Ba4AlSbO8 (Cmmm) by r2SCAN → mean atomic volume 15.3 Å³/atom